Computed values

## wurtzite BAs
WC results
volume of the conventional unit cell (4 atoms): 54.62 Å³

## Mg2Ti3B2O4 (P-6m2)
hybrid DFT (HSE06) results
volume of the conventional unit cell: 100.1 Å³
number of atoms in the cell: 11
volume per atom: 9.100 Å³

## RuCu8 (I4/mmm)
hybrid DFT (HSE06) results
volume of the conventional unit cell: 219.2 Å³
number of atoms in the cell: 18
volume per atom: 12.18 Å³

## Zr4Rh4SbAs3 (P-43m)
PET-MAD-S 1.6 (machine-learned potential) results
volume of the conventional unit cell: 232.1 Å³
number of atoms in the cell: 12

## tetragonal K2SeCl4I2 (I4/mmm)
PET-OMat-S (machine-learned potential) results
volume of the conventional unit cell: 613.4 Å³
number of atoms in the cell: 18

## InCr4NiSe8 (F-43m)
DFT (r2SCAN) results
volume of the conventional unit cell: 1192 Å³
number of formula units Z: 4
volume per atom: 21.28 Å³

## tetragonal CsLiHgTe2 (I-4m2)
r²SCAN+rVV10 results
volume of the conventional unit cell: 331.6 Å³
number of formula units Z: 2

## Au (Fm-3m)
DFT (PBE) results
volume of the conventional unit cell: 72.67 Å³
number of atoms in the cell: 4

## orthorhombic YInAlN3 (Imm2)
MACE-MPA-0 (machine-learned potential) results
volume of the conventional unit cell: 146.9 Å³
number of atoms in the cell: 12

## tetragonal VGa (P4/mmm)
DFT (r2SCAN) results
volume of the conventional unit cell: 28.72 Å³
number of formula units Z: 1
volume per atom: 14.36 Å³

## trigonal In2GaP3 (P3m1)
DFT (PBEsol) results
volume of the conventional unit cell: 141.7 Å³
number of atoms in the cell: 6

## SrAlSi (P63/mmc)
DFT (r2SCAN) results
volume of the conventional unit cell: 149.8 Å³
number of formula units Z: 2
volume per atom: 24.96 Å³

## PtAg2Cu (Cmmm)
HISS results
volume of the conventional unit cell (Z = 2): 125.0 Å³

## hexagonal Mn5Ge3 (P6_3/mcm)
r²SCAN+rVV10 results
volume of the conventional unit cell (Z = 2): 220.6 Å³

## cubic LaNiBi (F-43m)
r²SCAN+rVV10 results
volume of the conventional unit cell: 296.9 Å³
number of atoms in the cell: 12
volume per atom: 24.74 Å³

## monoclinic In3AlN3As (Cm)
DFT (r2SCAN) results
volume of the conventional unit cell: 265.9 Å³
number of formula units Z: 2
volume per atom: 16.62 Å³

## CdZnO2 (P-6m2)
DFT (PBE) results
volume of the conventional unit cell: 56.30 Å³
number of formula units Z: 1

## perovskite KZnF3
DFT (PBEsol) results
volume of the conventional unit cell: 66.83 Å³
number of formula units Z: 1
volume per atom: 13.37 Å³

## tetragonal Pb5S3Te2 (I-4m2)
PET-OMat-S (machine-learned potential) results
volume of the conventional unit cell: 819.9 Å³
number of formula units Z: 2
volume per atom: 40.99 Å³

## Mg2Zn3Te2O3 (P1)
MACE-MPA-0 (machine-learned potential) results
volume of the conventional unit cell: 178.5 Å³
number of atoms in the cell: 10

## La2Bi4O9 (C2)
r²SCANh results
volume of the conventional unit cell: 503.7 Å³
number of formula units Z: 2

## orthorhombic BaSnO3 (Imma)
DFT (PBE) results
volume of the conventional unit cell (20 atoms): 291.9 Å³

## tetragonal Ti4Ga3Hg (I4/mmm)
DFT (r2SCAN) results
volume of the conventional unit cell: 258.9 Å³
number of formula units Z: 2

## rhombohedral Ti8Ta6Al (R-3)
DFT (r2SCAN) results
volume of the conventional unit cell (hexagonal axes, 45 atoms): 786.1 Å³
volume per atom: 17.47 Å³